DFT results

Rh$_{2}$RuV (P4/mmm, no. 123) / r²SCAN / vanadium 3d density of states at the Fermi energy per eV per vanadium atom 0.62 / ruthenium 4d density of states at the Fermi energy per eV per ruthenium atom 1.15 / rhodium 4d density of states at the Fermi energy per eV per rhodium atom 0.54
BaCaPdSi3 (Fmmm) / r²SCAN / barium 5d density of states at the Fermi energy per eV per barium atom 0.40 / calcium 3d density of states at the Fermi energy per eV per calcium atom 0.36 / palladium 4d density of states at the Fermi energy per eV per palladium atom 0.27 / silicon 3p density of states at the Fermi energy per eV per silicon atom 0.47
TlPd$_{4}$Sb$_{2}$As (Imm2, no. 44) / r²SCAN / arsenic 4p density of states at the Fermi energy per eV per arsenic atom 0.40
Pd$_{12}$P$_{5}$ (I4/m, no. 87) / r²SCAN / palladium 4d density of states at the Fermi energy per eV per palladium atom 0.33 / phosphorus 3p density of states at the Fermi energy per eV per phosphorus atom 0.49